First-principles data

DFT-r2SCAN gives triclinic IrSi₃P₂ (#1) a Pugh ratio (K/G) of 1.48, a speed of sound (longitudinal) of 6.93 km/s, a shear sound velocity of 4.13 km/s, a vm of 4.57 km/s, a θD of 533 K and a minimal lattice thermal conductivity (k_min) of 1.3 W m-1 K-1.

DFT-r2SCAN predicts that CdTiO3 (Pnma) has a Pugh ratio (K/G) of 2.15, a speed of sound (longitudinal) of 7.37 km/s, a shear sound velocity of 3.95 km/s, a vm of 4.41 km/s, a θD of 591 K and a minimal lattice thermal conductivity (k_min) of 1.7 W m-1 K-1. Measurements on CdTiO3 (Pnma) find a longitudinal speed of sound of 7.22 km/s (perovskite structure, polycrystal, bulk density 6.331 g/cm3) and a transverse speed of sound of 3.99 km/s (perovskite, isotropic aggregate value).